{"compound": "Sc2Co2Cu", "space_group": "P4/mbm", "method": "r²SCAN", "mean spins with what they induce (Co) [μB]": 0.74}
{"compound": "KPtF6", "space_group": "#148", "method": "r²SCAN", "mean spins with what they induce (Pt) [μB]": 0.99}
{"compound": "ScHfCoSi2", "space_group": "C2/m", "method": "r²SCAN", "mean spins with what they induce (Co) [μB]": 0.55}
{"compound": "C12H32Br2CoO10", "space_group": "#2", "method": "r2SCAN+rVV10", "mean spins with what they induce (Co) [μB]": 3}
{"compound": "CaGd2O4", "space_group": "#227", "method": "r²SCAN", "mean spins with what they induce (Gd) [μB]": 7}
{"compound": "La2FeSi2", "space_group": "#12", "method": "r²SCAN", "mean spins with what they induce (Fe) [μB]": 2.25}